Simulation summary

Q: What does DFT (r2SCAN) give for the (001) surface of Ga2Ti2O7 (space group P21/c)?
A: The E_surf is 0.80 J/m2.

Q: What does r2SCAN+rVV10 give for Pd3Te2(110) (space group Cmcm, No. 63)?
A: The E_surf is 0.75 J/m2.

Q: What does hybrid DFT (HSE06) give for Zr4AuAg(110) (space group P4/mmm, No. 123) (film thickness 6.9 Å) (remark: doubtful: it includes the strain energy of another functional's geometry)?
A: The E_surf is 1.90 J/m2.

Task: estimate the DFT (r2SCAN) result for Na2ZrS3(10-1) (space group C2/m, No. 12).
Answer: E_surf 0.40 J/m2

Q: What does r2SCAN+rVV10 give for Sb4Te3(10-17) (space group R-3m, No. 166) (SbTe termination above Sb2Te)?
A: The E_surf is 0.38 J/m2.

Q: What does DFT (r2SCAN) give for the (011) surface of Hf3Zn11 (space group Immm)?
A: The E_surf is 1.50 J/m2.

Task: estimate the DFT (r2SCAN) result for Cu8Ga7AsO16(130) (space group C2/m, No. 12).
Answer: E_surf 0.73 J/m2

Q: What does DFT (r2SCAN) give for the (111) surface of Ce3AlC (space group Pm-3m) (ending in half a plane of C over Ce3Al)?
A: The E_surf is 1.17 J/m2.

Q: What does DFT-PBEsol give for MgPt2Be2(210) (space group P42/mnm, No. 136)?
A: The E_surf is 1.69 J/m2.

Task: estimate the r2SCAN+rVV10 result for ThCr2Si2-type SrPd2Sb2(102).
Answer: E_surf 0.82 J/m2

Q: What does DFT (r2SCAN) give for the (310) surface of LuSc3Sb4 (space group Pm-3m)?
A: The E_surf is 0.79 J/m2.

Q: What does DFT (r2SCAN) give for the (10-10) surface of MoNiP (space group P-62m) (no spin)?
A: The E_surf is 2.21 J/m2.

Q: What does DFT (r2SCAN) give for a (10-1)-oriented surface of orthorhombic calcium ferrate(IV)?
A: The E_surf is 1.28 J/m2.

Q: What does DFT (r2SCAN) give for the (001) surface of Fe4RhSi (space group P4/mmm)?
A: The E_surf is 2.17 J/m2.

Task: estimate the r2SCAN+rVV10 result for CaSn4Te5(110) (space group I4/mmm, No. 139).
Answer: E_surf 0.33 J/m2

Task: estimate the DFT (LDA) result for pyrite-type plumbic oxide(001) (film thickness 10.8 Å) (remark: doubtful: it includes the strain energy of another functional's geometry).
Answer: E_surf 1.32 J/m2

Q: What does r2SCAN+U give for the (131) surface of Na3Mn2SbO6 (space group C2/m) (ending in O over Na3Mn2SbO4)?
A: The E_surf is 0.80 J/m2.

Q: What does r2SCAN+rVV10 give for the (10-10) surface of GaAl5P6 (space group P31m)?
A: The E_surf is 1.04 J/m2.

Task: estimate the DFT (r2SCAN) result for the (331) surface of NaCd (space group Fd-3m).
Answer: E_surf 0.42 J/m2

Task: estimate the DFT (r2SCAN) result for Ce2Os3Si(20-25) (space group R-3m, No. 166) (remark: perhaps lowered by a distortion).
Answer: E_surf 1.62 J/m2

Q: What does DFT (r2SCAN) give for BaCuSn2(001) (space group Cmcm, No. 63) (BaCuSn2 termination above BaCuSn2)?
A: The E_surf is 0.71 J/m2.

Task: estimate the HISS result for Ag4Cu3(100) (space group I4mm, No. 107) (film thickness 7.1 Å) (remark: doubtful: it includes the strain energy of another functional's geometry).
Answer: E_surf 1.07 J/m2

Task: estimate the DFT (r2SCAN) result for Ba2Pt(11-20) (space group R-3m, No. 166) (film thickness 13.5 Å).
Answer: E_surf 0.52 J/m2

Task: estimate the r2SCAN+rVV10 result for vanadium dioxychloride(001) (space group Pnma, No. 62).
Answer: E_surf 0.19 J/m2

Task: estimate the DFT (r2SCAN) result for the (105) surface of Sc4Ir5Ga (space group P4/mmm).
Answer: E_surf 1.99 J/m2

Q: What does DFT (r2SCAN) give for the (01-12) surface of Ba3MgTa2O9 (space group P-3m1) (ending in half a plane of O over BaTaO)?
A: The E_surf is 1.02 J/m2.

Task: estimate the DFT-PBEsol result for ScCuSb(0001) (space group P63mc, No. 186).
Answer: E_surf 1.19 J/m2

Task: estimate the DFT (r2SCAN) result for Zn2Sn2AsP3(110) (space group C2, No. 5) (remark: may be polar).
Answer: E_surf 0.89 J/m2

Task: estimate the r2SCAN+rVV10 result for LaCuTe2(011) (space group P21/c, No. 14).
Answer: E_surf 0.48 J/m2

Task: estimate the DFT (r2SCAN) result for the (10-11) surface of Hf2NiAl3 (space group P63/mmc).
Answer: E_surf 2.01 J/m2

Task: estimate the DFT (r2SCAN) result for the (0001) surface of Hf2Al4C5 (space group R-3m) (ending in Al over C).
Answer: E_surf 1.17 J/m2

Q: What does r2SCAN+rVV10 give for trihydrogen hexacyanocobaltate(10-10) (space group P-31m, No. 162) (spin-restricted) (remark: may be polar)?
A: The E_surf is 1.04 J/m2.